| compound | space group | theory | computed E_gap [eV] |
|---|---|---|---|
| Li2Mg2HgCd5 | R-3m | DFT-r2SCAN | 0.0 |